Computed values

| compound | symmetry | theory | result |
|---|---|---|---|
| CuSnSb | #216 | r²SCAN | unit-cell volume (12 atoms) 276.6 Å³ |
| Si2C3 | #119 | Tersoff (force field) | unit-cell volume 188.9 Å³; number of formula units Z 4; volume per atom 9.447 Å³ |
| CuAl3 | #221 | SevenNet-0 (machine-learned potential) | unit-cell volume (4 atoms) 60.08 Å³; volume per atom 15.02 Å³ |
| Pb2SeTe | I41/amd | r²SCAN | unit-cell volume (16 atoms) 516.4 Å³ |
| In3GaTe2Se2 | #156 | PET-OMAD-S+D3(BJ) (machine-learned potential) | unit-cell volume 231.2 Å³; number of formula units Z 1 |
| K5Mo3Re8O31 | #38 | r²SCAN | unit-cell volume 1156 Å³; number of formula units Z 2; volume per atom 12.30 Å³ |
| Ba2CaAu | #59 | PET-OMat-S (machine-learned potential) | unit-cell volume 362.9 Å³; number of formula units Z 2 |
| Nb2CN | #156 | GGA-PBE | unit-cell volume 54.81 Å³; number of atoms in the cell 4 |